DFT results

With r2SCAN+rVV10, we obtain for Si2H(OH) [No. 8] a volume of the unit cell (Z = 2) of 147.7 Å³.
Calculations on CuIn2BiSe2 [No. 119] with r2SCAN+SOC yield a volume of the unit cell of 346.9 Å³ and a number of formula units Z of 2.
With GGA-PBEsol, we obtain for IrCo4 [No. 139] a volume of the unit cell of 111.9 Å³ and a number of formula units Z of 2.
With r2SCAN meta-GGA, we obtain for LiGa2Al2 [No. 139] a volume of the unit cell of 185.3 Å³ and a number of formula units Z of 2.
Calculations on Ba2GeAl [No. 160] with HISS yield a volume of the unit cell (hexagonal axes) of 469.8 Å³ and a number of atoms in the cell of 12.
Calculations on Mg3BeTe4 [No. 215] with r2SCAN meta-GGA yield a volume of the unit cell (8 atoms) of 246.0 Å³.
Calculations on RuNi2Pt2Pd [No. 107] with PET-OMat-S (machine-learned potential) yield a volume of the unit cell (Z = 4) of 328.9 Å³ and a volume per atom of 13.70 Å³.
Calculations on TiRu5Si4 [No. 123] with HSE06 hybrid DFT yield a volume of the unit cell of 126.2 Å³ and a number of atoms in the cell of 10.
Calculations on Ti2Ga [No. 194] with PET-OMATPES (a learned potential that was trained on r2SCAN), at its own relaxed structure and not DFT's yield a volume of the unit cell of 95.82 Å³ and a number of atoms in the cell of 6.
With r2SCAN meta-GGA, we obtain for VCrRh6 [No. 187] a volume of the unit cell of 107.5 Å³ and a number of formula units Z of 1.
With HSE06 hybrid DFT, we obtain for KNa7O4 [No. 44] a volume of the unit cell of 419.7 Å³ and a number of formula units Z of 2.
Calculations on MgBe4SiP2 [No. 166] with r2SCAN meta-GGA yield a volume of the unit cell (hexagonal axes) of 325.4 Å³ and a number of formula units Z of 3.
Calculations on Ca5CrN5 [Pbcm] with r2SCAN meta-GGA yield a volume of the unit cell of 665.3 Å³ and a number of formula units Z of 4.
Calculations on ZrNiBC [No. 129] with r2SCAN meta-GGA yield a volume of the unit cell of 85.28 Å³ and a number of formula units Z of 2.
Calculations on Hf2SSe2Te [No. 156] with HSE06+D3(BJ) yield a volume of the unit cell (6 atoms) of 144.9 Å³.
With BEEF-vdW, we obtain for KLaSn2O6 [No. 44] a volume of the unit cell (Z = 2) of 279.0 Å³.
With MACE-MPA-0 (machine-learned potential), we obtain for KRbSn2SO2 [C2/m] a volume of the unit cell of 382.6 Å³, a number of formula units Z of 2 and a volume per atom of 27.33 Å³.
With MACE-MPA-0 (machine-learned potential), we obtain for TaTi2Co9 [P-3m1] a volume of the unit cell of 142.4 Å³ and a number of formula units Z of 1.
With GGA-PBE, we obtain for ZrP2 [No. 62] a volume of the unit cell (12 atoms) of 201.5 Å³ and a volume per atom of 16.79 Å³.
With PET-MAD-S 1.6 (machine-learned potential), we obtain for Ti2TaMoC3 [No. 1] a volume of the unit cell (Z = 1) of 82.57 Å³.
With SevenNet-l3i5 (machine-learned potential), we obtain for Cd4Mn2Se3Te3 [No. 6] a volume of the unit cell of 377.0 Å³, a number of atoms in the cell of 12 and a volume per atom of 31.42 Å³.
Calculations on Ga6AlSb7 [Cm] with PET-OMat-S (machine-learned potential) yield a volume of the unit cell of 841.3 Å³ and a number of formula units Z of 2.
With HSE06 hybrid DFT, we obtain for Pb3BeSSe3 [No. 8] a volume of the unit cell of 447.8 Å³, a number of formula units Z of 2 and a volume per atom of 27.99 Å³.
Calculations on Cu3PdO4 [No. 69] with r2SCAN+U yield a volume of the unit cell of 359.4 Å³, a number of formula units Z of 4 and a volume per atom of 11.23 Å³.